{"formula": "HfTiNbN₃", "sg": "I4mm, #107", "case": "at 1.5 GPa", "xc": "PBEsol+DMFT", "γ [mJ/(mol K²)]": 5.304}
{"formula": "FeRuAlP", "sg": "Pmm2, #25", "case": "1 + 1 superlattice", "xc": "PBEsol+DMFT", "γ [mJ/(mol K²)]": 13.236}
{"formula": "Pd₅Au₂Te", "sg": "I4/mmm, #139", "xc": "PBEsol+DMFT", "γ [mJ/(mol K²)]": 11.656}
{"formula": "CaFe₂SiP", "case": "slab cut parallel to the (100) plane, about 8 Å thick", "xc": "PBEsol+DMFT", "γ [mJ/(mol K²)]": 46.715}
{"formula": "ZrPdAuIn", "sg": "F4̄3m, #216", "xc": "PBEsol+DMFT", "γ [mJ/(mol K²)]": 3.672}
{"formula": "Nb₂CN", "sg": "P3m1, #156", "xc": "PBEsol+DMFT", "γ [mJ/(mol K²)]": 7.452}
{"formula": "Mo₂Si₃C₅", "sg": "Imm2, #44", "case": "(010) surface, 7.6 Å film", "xc": "PBEsol+DMFT", "γ [mJ/(mol K²)]": 8.21}
{"formula": "V₂Ni₃", "sg": "Cmcm, #63", "xc": "PBEsol+DMFT", "γ [mJ/(mol K²)]": 31.800}